DFT results

In3AuAs4 in I-42m by r2SCAN+SOC => unit cell volume (16 atoms) 438.1 Å³
CaSe2 in C2/c by MACE-MPA-0 (machine-learned potential) (remark: doubtful) => unit cell volume 314.0 Å³, number of formula units Z 4, volume per atom 26.17 Å³
La2Ni2Zn in C2/c by DFT (r2SCAN) => unit cell volume 407.0 Å³, number of atoms in the cell 20
Co3Al in Pm-3m by DFT (r2SCAN) => cell volume V 46.14 Å³, number of atoms in the cell 4